We ran r2SCAN+U+rVV10 on SrCdMn₂Cl₈ [P2/m] and found that its VB1–VB2 splitting in the spin channel of the VBM is 0.08 eV.
We ran r²SCAN on AuGe(PO₄)₂ [C2/m] and found that its VB1–VB2 splitting in the spin channel of the VBM is 0.01 eV.
We ran r2SCAN+U+rVV10 on Cs₂WSCl₅ [I4mm] and found that its VB1–VB2 splitting in the spin channel of the VBM is 0.41 eV.
When Tl₃Mg₂NiF₉ [P-3m1] is calculated with r2SCAN+U, the VB1–VB2 splitting in the spin channel of the VBM is 0.00 eV.
When In₂CrF₆ [P-1] is calculated with r2SCAN+U, the VB1–VB2 splitting in the spin channel of the VBM is 0.96 eV.
When K₂TcBr₂Cl₄ [C2/m] is calculated with r2SCAN+rVV10, the VB1–VB2 splitting in the spin channel of the VBM is 0.03 eV.
We ran r2SCAN+U on manganese selenite [P2₁/c] and found that its VB1–VB2 splitting in the spin channel of the VBM is 0.00 eV.
When Ag₃CoCl₂F₆ [P-1] is calculated with r2SCAN+U, the VB1–VB2 splitting in the spin channel of the VBM is 0.05 eV.
When tetragonal Ba₂CoSi₂O₇ is calculated with r2SCAN+U, the VB1–VB2 splitting in the spin channel of the VBM is 0.39 eV.
We ran r2SCAN+rVV10 on Na₂ScPuTe₄ [P2/m] and found that its VB1–VB2 splitting in the spin channel of the VBM is 0.20 eV.
When LiTl₂MnBr₅ [Cmc2₁] is calculated with r2SCAN+U+rVV10, the VB1–VB2 splitting in the spin channel of the VBM is 0.29 eV.
When manganese(II) bromide [P-3m1] is calculated with r2SCAN+U+rVV10, the VB1–VB2 splitting in the spin channel of the VBM is 0.00 eV.